First-principles data

[r2SCAN+rVV10] Rb₂CaYbBi₂ in P4̄m2: elastic stiffness constant C11 = 37.5 GPa, elastic stiffness constant C12 = 5.4 GPa, elastic stiffness constant C13 = 13.0 GPa, elastic stiffness constant C33 = 30.5 GPa, elastic stiffness constant C44 = 6.1 GPa, elastic stiffness constant C66 = 15.1 GPa
[r2SCAN+rVV10] EuCuBi in P63/mmc: elastic stiffness constant C11 = 119 GPa, elastic stiffness constant C12 = 42.8 GPa, elastic stiffness constant C13 = 30.3 GPa, elastic stiffness constant C33 = 54.9 GPa, elastic stiffness constant C44 = 35.4 GPa
[r2SCAN meta-GGA] SrRuF₆ in C2: elastic stiffness constant C46 = 6.3 GPa
[r2SCAN meta-GGA] In₂O₃ in C2/m (remark: elastically unstable): elastic stiffness constant C11 = 210 GPa, elastic stiffness constant C12 = 83.1 GPa, elastic stiffness constant C13 = 136 GPa, elastic stiffness constant C22 = 255 GPa, elastic stiffness constant C23 = 114 GPa, elastic stiffness constant C33 = 211 GPa
[r2SCAN+rVV10] Na₂(HPO₃F)₂·5H₂O in C2/c: elastic stiffness constant C44 = 7.8 GPa, elastic stiffness constant C55 = 10.2 GPa, elastic stiffness constant C66 = 16.2 GPa, elastic stiffness constant C15 = -2.5 GPa, elastic stiffness constant C25 = -2.7 GPa, elastic stiffness constant C35 = -1.5 GPa
[r2SCAN meta-GGA] SrNiIrB2 in I-4m2: elastic stiffness constant C11 = 240 GPa, elastic stiffness constant C12 = 74.8 GPa, elastic stiffness constant C13 = 51.2 GPa, elastic stiffness constant C33 = 136 GPa, elastic stiffness constant C44 = 51.9 GPa, elastic stiffness constant C66 = 132 GPa
[r2SCAN meta-GGA] Ca4Pd4Si3 in C2/c: elastic stiffness constant C44 = 39.8 GPa, elastic stiffness constant C55 = 47.5 GPa, elastic stiffness constant C66 = 39.3 GPa, elastic stiffness constant C15 = -9.1 GPa, elastic stiffness constant C25 = 7.7 GPa, elastic stiffness constant C35 = -5.4 GPa
[r2SCAN meta-GGA] CoAsP in P2₁/c: elastic stiffness constant C11 = 336 GPa, elastic stiffness constant C12 = 56.4 GPa, elastic stiffness constant C13 = 76.2 GPa, elastic stiffness constant C22 = 394 GPa, elastic stiffness constant C23 = 54.5 GPa, elastic stiffness constant C33 = 329 GPa
[r2SCAN+rVV10] C14H16CdN2O6S in C2/c: elastic stiffness constant C46 = -0.9 GPa
[r2SCAN meta-GGA] Nb₂Zn₃Al in R3̄m: elastic stiffness constant C11 = 302 GPa, elastic stiffness constant C12 = 91.2 GPa, elastic stiffness constant C13 = 85.9 GPa, elastic stiffness constant C33 = 274 GPa, elastic stiffness constant C44 = 114 GPa, elastic stiffness constant C14 = -2.8 GPa
[r2SCAN+rVV10 and r2SCAN] Sn₂SeS in Pmc2₁: elastic stiffness constant C44 = 22.5 GPa, elastic stiffness constant C55 = 22.6 GPa, elastic stiffness constant C66 = 36.3 GPa
[r2SCAN meta-GGA] K4(H3PO4)(HSO4)2(SO4) in P1: elastic stiffness constant C24 = -7.0 GPa, elastic stiffness constant C25 = 0.0 GPa, elastic stiffness constant C26 = -2.7 GPa, elastic stiffness constant C34 = -5.0 GPa, elastic stiffness constant C35 = -3.3 GPa, elastic stiffness constant C36 = -1.3 GPa